First-principles data

With r²SCAN+rVV10, we obtain for CaAgSb (P63mc) a heat capacity C$_{v}$ at 50 K of 33.3 J/(mol K), a heat capacity C$_{v}$ at 100 K of 57.6 J/(mol K), a heat capacity C$_{v}$ at 200 K of 69.6 J/(mol K), a heat capacity C$_{v}$ at 298 K of 72.3 J/(mol K), a heat capacity C$_{v}$ at 600 K of 74.1 J/(mol K) and a heat capacity C$_{v}$ at 1000 K of 74.7 J/(mol K). Calculations on chalcopyrite cadmium germanium diphosphide (CdGeP2) with PET-OMAD-S (machine-learned potential) yield an orientation-averaged linear thermal expansion coefficient α$_{L}$(300 K) of 5.107 ×10⁻⁶ K⁻¹, a mean Gruneisen parameter ⟨γ⟩ (300 K) of 0.653, an isobaric heat capacity at 300 K of 89.64 J/(mol K) and an entropy at 298.15 K of 123.16 J/(mol K). Experimentally, it has a linear thermal expansion coefficient of 3.2 10⁻⁶/K (300 K) and a standard entropy of 135.6 J/(mol K). With DFT (r2SCAN), we obtain for Mo1 Nb1 (P4/nmm) a formation energy relative to the convex hull of 43 meV/atom, a cohesive energy of the solid of 6.12 eV per atom, a DOS(E$_{F}$) of 0.57 per eV per atom, a bare linear specific-heat coefficient γ$_{b}$ of 2.68 mJ/(mol K²) and a density of 9.41 g/cm3. Experiment gives Nb0.5Mo0.5 (alloy, bcc, Im-3m) a Sommerfeld coefficient of 2.01 mJ/(mol K²). Calculations on Cu1 In5 Se8 (P$\bar{4}$2m) with r²SCAN+rVV10 yield a vibrational entropy at 50 K of 99 J/(mol K), a vibrational entropy at 100 K of 237 J/(mol K), a vibrational entropy at 200 K of 437 J/(mol K), a vibrational entropy at 298 K of 568 J/(mol K), a vibrational entropy at 600 K of 806 J/(mol K) and a vibrational entropy at 1000 K of 984 J/(mol K). With PBEsol+DMFT, we obtain for Ru3 W5 (Pm) (cell parameters taken from W$_{5}$Mo$_{3}$) a γ of 16.896 mJ/(mol K²). Calculations on B-type scandium sesquioxide (Sc2O3) (C2/m) with DFT (r2SCAN) yield a vibrational entropy at 50 K of 2.5 J/(mol K), a vibrational entropy at 100 K of 14.5 J/(mol K), a vibrational entropy at 200 K of 49.5 J/(mol K), a vibrational entropy at 298 K of 83.0 J/(mol K), a vibrational entropy at 600 K of 158.0 J/(mol K) and a vibrational entropy at 1000 K of 218.5 J/(mol K). In the lab, Sc2O3 (Ia-3) shows a standard entropy of 77.11 J/(mol K) (298 K). Calculations on C4 Hf1 Nb1 Ta2 (P4/mmm) with PBEsol+DMFT yield a γ of 6.056 mJ/(mol K²). Calculations on ZrTiVO (Immm) with PBEsol+DMFT yield a γ of 9.128 mJ/(mol K²). Calculations on Y3ScO6 (R-3) with DFT (r2SCAN) yield a vibrational entropy at 50 K of 8 J/(mol K), a vibrational entropy at 100 K of 37 J/(mol K), a vibrational entropy at 200 K of 117 J/(mol K), a vibrational entropy at 298 K of 189 J/(mol K), a vibrational entropy at 600 K of 342 J/(mol K) and a vibrational entropy at 1000 K of 465 J/(mol K). With PBEsol+DMFT, we obtain for Al5 Au1 Ni2 (P2) a γ of 6.168 mJ/(mol K²). With PBEsol+DMFT, we obtain for ScRu2BP (Cmcm) a γ of 5.475 mJ/(mol K²). Calculations on Cr1 Ga1 (R$\bar{3}$m) with DFT (r2SCAN) yield a formation energy relative to the convex hull of 59 meV/atom, a cohesive energy of the solid of 3.23 eV per atom, a DOS(E$_{F}$) of 0.34 per eV per atom, a bare linear specific-heat coefficient γ$_{b}$ of 1.58 mJ/(mol K²) and a density of 6.78 g/cm3. Calculations on Co8 Fe1 Y3 (R$\bar{3}$m) with DFT (r2SCAN) yield a formation energy relative to the convex hull of 60 meV/atom, a cohesive energy of the solid of 4.66 eV per atom, a DOS(E$_{F}$) of 0.98 per eV per atom, a bare linear specific-heat coefficient γ$_{b}$ of 27.6 mJ/(mol K²) and a density of 7.45 g/cm3. With DFT (r2SCAN), we obtain for L12 VRh$_{3}$ a formation energy relative to the convex hull of 9 meV/atom, a cohesive energy of the solid of 5.66 eV per atom, a DOS(E$_{F}$) of 0.52 per eV per atom, a bare linear specific-heat coefficient γ$_{b}$ of 4.96 mJ/(mol K²) and a density of 11.11 g/cm3. Calculations on Ga2 In7 Sn2 (C2/m) with DFT (r2SCAN) yield a cohesive energy of the solid of 2.56 eV per atom, a DOS(E$_{F}$) of 0.41 per eV per atom, a bare linear specific-heat coefficient γ$_{b}$ of 10.6 mJ/(mol K²), a density of 7.00 g/cm3 and an energy of formation including the spin-orbit interaction of 0.080 eV per atom. Calculations on CrFe14Zn (Cmmm) with DFT (r2SCAN) yield a formation energy relative to the convex hull of 35 meV/atom, a cohesive energy of the solid of 4.37 eV per atom, a DOS(E$_{F}$) of 0.53 per eV per atom, a bare linear specific-heat coefficient γ$_{b}$ of 20.0 mJ/(mol K²) and a density of 7.85 g/cm3. With DFT (r2SCAN), we obtain for SmPtAs (P63/mmc) (remark: 4f levels left out) a formation energy relative to the convex hull of 0.0 meV/atom, a DOS(E$_{F}$) of 0.26 per eV per atom, a bare linear specific-heat coefficient γ$_{b}$ of 1.80 mJ/(mol K²), a density of 11.09 g/cm3 and an energy of formation including the spin-orbit interaction of -1.386 eV per atom. Calculations on Al2 Co1 Ir2 (I4/mmm) with PBEsol+DMFT yield a γ of 30.375 mJ/(mol K²). Calculations on Au3AsS3 (R3c) with DFT (r2SCAN) yield a heat capacity C$_{v}$ at 50 K of 72.8 J/(mol K), a heat capacity C$_{v}$ at 100 K of 107.8 J/(mol K), a heat capacity C$_{v}$ at 200 K of 146.3 J/(mol K), a heat capacity C$_{v}$ at 298 K of 160.3 J/(mol K), a heat capacity C$_{v}$ at 600 K of 170.8 J/(mol K) and a heat capacity C$_{v}$ at 1000 K of 172.9 J/(mol K). Calculations on Cu6 Nb1 Ti2 (P6/mmm) (pressure: 4.5 GPa) with PBEsol+DMFT yield a γ of 11.331 mJ/(mol K²). With PET-OMAD-S (machine-learned potential), we obtain for CdZr2Al (P4/mmm) a lowest zone-centre optic mode frequency (negative when imaginary) of 98.56 1/cm, an orientation-averaged linear thermal expansion coefficient α$_{L}$(300 K) of 8.756 ×10⁻⁶ K⁻¹, a mean Gruneisen parameter ⟨γ⟩ (300 K) of 1.274, an isobaric heat capacity at 300 K of 94.64 J/(mol K) and an entropy at 298.15 K of 134.12 J/(mol K). Calculations on Cr2 S4 Ti1 (C2/m) with DFT (r2SCAN) yield a formation energy relative to the convex hull of 10 meV/atom, a cohesive energy of the solid of 4.58 eV per atom, a DOS(E$_{F}$) of 0.17 per eV per atom, a bare linear specific-heat coefficient γ$_{b}$ of 2.80 mJ/(mol K²) and a density of 3.79 g/cm3. With DFT (r2SCAN), we obtain for Ca2 Cu1 Ir1 (Amm2) a formation energy relative to the convex hull of 74 meV/atom, a cohesive energy of the solid of 4.04 eV per atom, a DOS(E$_{F}$) of 0.37 per eV per atom, a bare linear specific-heat coefficient γ$_{b}$ of 3.48 mJ/(mol K²), a density of 6.12 g/cm3 and an energy of formation including the spin-orbit interaction of -0.230 eV per atom. Calculations on CaVO2H (P4/mmm) with PBEsol+DMFT yield a γ of 27.785 mJ/(mol K²). Calculations on In1 Rh2 Zn1 (Fm$\bar{3}$m) with DFT (r2SCAN) yield a formation energy relative to the convex hull of 0.0 meV/atom, a cohesive energy of the solid of 4.20 eV per atom, a DOS(E$_{F}$) of 0.32 per eV per atom, a bare linear specific-heat coefficient γ$_{b}$ of 3.00 mJ/(mol K²) and a density of 10.76 g/cm3. With r²SCAN+rVV10, we obtain for Cs1 Nd1 Te2 (R$\bar{3}$m) a heat capacity C$_{v}$ at 50 K of 62.8 J/(mol K), a heat capacity C$_{v}$ at 100 K of 87.6 J/(mol K), a heat capacity C$_{v}$ at 200 K of 96.4 J/(mol K), a heat capacity C$_{v}$ at 298 K of 98.4 J/(mol K), a heat capacity C$_{v}$ at 600 K of 99.2 J/(mol K) and a heat capacity C$_{v}$ at 1000 K of 99.6 J/(mol K). Calculations on Sb8 Sc3 Y5 (R$\bar{3}$m) with r²SCAN+rVV10 yield a formation energy relative to the convex hull of 14 meV/atom, a cohesive energy of the solid of 4.83 eV per atom, a DOS(E$_{F}$) of 0.12 per eV per atom, a bare linear specific-heat coefficient γ$_{b}$ of 4.5 mJ/(mol K²), a density of 5.78 g/cm3 and an energy of formation including the spin-orbit interaction of -1.289 eV per atom. Calculations on C1 Co1 La2 Mg1 (P4/mmm) (pressure: 4 GPa) with PBEsol+DMFT yield a γ of 9.550 mJ/(mol K²). Calculations on Os2 Si2 U1 (I4/mmm) with DFT (r2SCAN) yield a vibrational entropy at 50 K of 16.0 J/(mol K), a vibrational entropy at 100 K of 50.0 J/(mol K), a vibrational entropy at 200 K of 106.5 J/(mol K), a vibrational entropy at 298 K of 148.5 J/(mol K), a vibrational entropy at 600 K of 230.0 J/(mol K) and a vibrational entropy at 1000 K of 292.5 J/(mol K). With DFT (r2SCAN), we obtain for La3 Ni2 Sn4 (C2/m) a formation energy relative to the convex hull of 32 meV/atom, a cohesive energy of the solid of 4.50 eV per atom, a DOS(E$_{F}$) of 0.68 per eV per atom, a bare linear specific-heat coefficient γ$_{b}$ of 14.49 mJ/(mol K²), a density of 7.33 g/cm3 and an energy of formation including the spin-orbit interaction of -0.710 eV per atom. Calculations on C$_{12}$H$_{24}$INaO$_{6}$ (R$\bar{3}$) with r²SCAN+rVV10 yield a vibrational entropy at 50 K of 70 J/(mol K), a vibrational entropy at 100 K of 167 J/(mol K), a vibrational entropy at 200 K of 317 J/(mol K), a vibrational entropy at 298 K of 444 J/(mol K), a vibrational entropy at 600 K of 788 J/(mol K) and a vibrational entropy at 1000 K of 1157 J/(mol K). With DFT (r2SCAN), we obtain for Co3 Ge1 Sb5 (P2/m) a formation energy relative to the convex hull of 99 meV/atom, a cohesive energy of the solid of 3.45 eV per atom, a DOS(E$_{F}$) of 0.11 per eV per atom, a bare linear specific-heat coefficient γ$_{b}$ of 2.43 mJ/(mol K²), a density of 8.16 g/cm3 and an energy of formation including the spin-orbit interaction of -0.027 eV per atom.